Simulation summary

We ran DFT (r2SCAN) on Fe4 Pb1 S7 [No. 1] and found that its conventional cell volume is 278.5 Å³ and its number of atoms in the cell is 12.
When wadeite-type potassium tetrasilicate is calculated with vdW-DF3-opt2, the conventional cell volume (30 atoms) is 363.0 Å³.
When Ti2V3Rh [R-3m] is calculated with hybrid DFT (HSE06), the conventional cell volume (hexagonal axes, 18 atoms) is 262.2 Å³ and the volume per atom is 14.57 Å³.
We ran PET-OMat-S (machine-learned potential) on Ni1 Yb1 [No. 62] (remark: doubtful: it relaxed to a cell whose proportions differ from the given one's by over 8%) and found that its conventional cell volume (Z = 4) is 150.0 Å³.
We ran DFT (r2SCAN) on Ruddlesden-Popper barium orthostannate and found that its conventional cell volume is 230.6 Å³ and its number of formula units Z is 2.
When Cd2 In1 Pd3 [No. 65] is calculated with DFT (r2SCAN), the conventional cell volume (Z = 2) is 205.3 Å³.
When Be1 Cd2 Pb2 Se5 [No. 8] is calculated with MACE-MPA-0 (machine-learned potential), the conventional cell volume is 589.5 Å³ and the number of atoms in the cell is 20.
When LaYCuPO2 [P63mc] is calculated with DFT (r2SCAN), the conventional cell volume is 198.7 Å³ and the number of atoms in the cell is 12.
When ZrWN2 [P3m1] is calculated with SevenNet-0 (machine-learned potential), the conventional cell volume is 176.6 Å³ and the number of formula units Z is 4.
When Cs1 Fe1 O8 Se2 [No. 164] is calculated with r2SCAN+U, the conventional cell volume is 217.0 Å³ and the number of formula units Z is 1.
When As1 H1 Rb2 Sn1 [No. 11] is calculated with hybrid DFT (HSE06), the conventional cell volume (10 atoms) is 320.6 Å³.
When Hf3Os2Ir [P-3m1] is calculated with DFT (r2SCAN), the conventional cell volume (6 atoms) is 103.1 Å³.
When Al2 Nb1 Ru4 Ti1 [No. 123] is calculated with DFT (PBE), the conventional cell volume is 115.6 Å³ and the number of atoms in the cell is 8.
When Nb5 O9 Sr2 [No. 123] is calculated with DFT (r2SCAN), the conventional cell volume (16 atoms) is 207.4 Å³.
We ran r2SCAN+rVV10 on Bi7TcSb24Se48 [P1] and found that its conventional cell volume (80 atoms) is 2267 Å³ and its volume per atom is 28.34 Å³.
When K2Nd2US6 [C2/m] is calculated with r2SCAN+rVV10, the conventional cell volume (Z = 2) is 647.7 Å³.
When Fe4 S1 Te3 [No. 99] is calculated with r2SCAN+rVV10, the conventional cell volume is 186.6 Å³ and the number of formula units Z is 1.
We ran DFT (PBEsol) on Ba1 O4 Pt1 Tl2 [No. 119] and found that its conventional cell volume (16 atoms) is 275.6 Å³.
When Al3 Cu8 [No. 12] is calculated with DFT (PBEsol), the conventional cell volume is 265.5 Å³, the number of atoms in the cell is 22 and the volume per atom is 12.07 Å³.
We ran DFT (r2SCAN) on Ba1 Ge2 Pt2 [No. 139] and found that its conventional cell volume is 225.5 Å³, its number of atoms in the cell is 10 and its volume per atom is 22.55 Å³.
When Co5 Cu1 Ga4 [No. 123] is calculated with DFT (r2SCAN), the conventional cell volume (10 atoms) is 117.3 Å³.
When NiAg3Al3 [Cm] is calculated with DFT (PBEsol), the conventional cell volume (Z = 2) is 208.2 Å³ and the volume per atom is 14.87 Å³.
We ran BLYP on ScIrNiIn [F-43m] and found that its conventional cell volume (Z = 4) is 272.3 Å³.
We ran DFT (r2SCAN) on Cl5 F3 Sr4 [No. 6] and found that its conventional cell volume (12 atoms) is 259.7 Å³.